Computed values

crystal & symmetry & functional & result \\
\hline
LiGaGe-type lithium zinc antimonide & - & r2SCAN+rVV10 & unit-cell volume (Z = 2) 120.1 Å³ \\
Ag2S (silver sulfide) & Cmcm, no. 63 & r2SCAN-L & cell volume V (12 atoms) 246.8 Å³ \\
Pb4SnS5 & C2/m & GGA-PBEsol & volume of the conventional unit cell 505.4 Å³; number of formula units Z 2 \\
Zr6RuTe2 & P-62m & r²SCAN & unit cell volume (Z = 1) 195.2 Å³; volume per atom 21.69 Å³ \\
Gd(NO3)(OH)2 & P21, no. 4 & r²SCAN & unit-cell volume 182.3 Å³; number of atoms in the cell 18 \\
Pt7Zn & Fm-3m, no. 225 & HISS & cell volume 473.3 Å³; number of formula units Z 4 \\
KTlOs2O8 & C2/m, no. 12 & r²SCAN & cell volume V (24 atoms) 534.7 Å³ \\
hexagonal Na3Sb & P63/mmc & HSE06+D3 & unit cell volume (Z = 2) 212.5 Å³ \\
In4GaAs3Sb2 & Cm, no. 8 & MACE-MPA-0 (machine-learned potential) & volume of the unit cell (20 atoms) 619.8 Å³ \\
SiO2 (silica) & Cc, no. 9 & non-SCC DFTB (tight binding) & unit-cell volume (24 atoms) 343.2 Å³ \\
Si8Sb6As8Te9 & P312, no. 149 & r2SCAN+D4 & unit cell volume (31 atoms) 896.8 Å³ \\
GaNb4Te4Se4 & R3m & r2SCAN+rVV10 & conventional cell volume (hexagonal axes, Z = 3) 990.2 Å³ \\
AgCuInGaTe4 & I-4 & GGA-PBEsol & volume of the conventional unit cell (Z = 2) 475.1 Å³; volume per atom 29.69 Å³ \\
LiOH (lithium hydroxide) & P4/nmm, no. 129 & PBE+D3(BJ) & cell volume V 50.52 Å³; number of formula units Z 2 \\
Li2MgPbS4 & I-4, no. 82 & PET-MAD-S 1.6 (machine-learned potential) & cell volume 368.5 Å³; number of formula units Z 2 \\
CS2 (carbon disulfide) & Pbcn, no. 60 & r2SCAN+D3(BJ) & unit cell volume (Z = 4) 316.2 Å³ \\
Cs4KCuO2Te & P4/mmm, no. 123 & SevenNet-l3i5 (machine-learned potential) & unit cell volume (9 atoms) 332.4 Å³; volume per atom 36.93 Å³ \\
Co8Au & I4/mmm, no. 139 & GGA-PBEsol & cell volume 201.3 Å³; number of atoms in the cell 18 \\
Ga3NAs2 & P3m1 & AM05 & cell volume V 115.2 Å³; number of atoms in the cell 6 \\
TiMoC & I41md, no. 109 & GGA-PBEsol & cell volume V (Z = 4) 151.4 Å³; volume per atom 12.62 Å³ \\
La2VO5 & Pnma & r2SCAN+U & unit cell volume 491.8 Å³; number of formula units Z 4 \\
Y2Zr2N3 & C2/m & r²SCAN & conventional cell volume 217.0 Å³; number of atoms in the cell 14 \\
Mg4VO5 & I4/m, no. 87 & HSE06 & cell volume V (Z = 2) 188.8 Å³ \\
Zr4RuRh3 & P4/mmm, no. 123 & r²SCAN & unit cell volume 140.5 Å³; number of formula units Z 1 \\
AuCd2SnBi & P3m1 & r²SCAN & volume of the conventional unit cell 132.7 Å³; number of atoms in the cell 5 \\
ZrTi5Ga2O2 & Amm2, no. 38 & r²SCAN & unit cell volume 280.2 Å³; number of formula units Z 2 \\
GdHCl & R-3m, no. 166 & r2SCAN+rVV10 & unit-cell volume (hexagonal axes) 342.7 Å³; number of atoms in the cell 18; volume per atom 19.04 Å³ \\
SrCoN & Pbcm, no. 57 & GGA-PBEsol & volume of the unit cell (24 atoms) 407.0 Å³; volume per atom 16.96 Å³ \\
KScS2 & P63/mmc, no. 194 & MACE-MPA-0 (machine-learned potential) & volume of the conventional unit cell (8 atoms) 187.2 Å³; volume per atom 23.40 Å³ \\
LiGaZr2O6 & P4/mmm, no. 123 & SevenNet-0 (machine-learned potential) & unit cell volume 138.7 Å³; number of formula units Z 1; volume per atom 13.87 Å³ \\
Zr3Ru & Immm & r2SCAN+D3(BJ)+SOC & conventional cell volume (8 atoms) 158.0 Å³ \\
PbMg2O4 & R3m, no. 160 & r²SCAN & conventional cell volume (hexagonal axes) 1009 Å³; number of atoms in the cell 84 \\